Task: estimate the LDA result for TiSnTaSe₆ in P3m1, #156.
Answer: conventional cell volume (Z = 1) 194.7 Å³

Q: What does PBEsol give for NbPd₂ in I4/mmm, #139?
A: The conventional cell volume (Z = 2) is 93.44 Å³.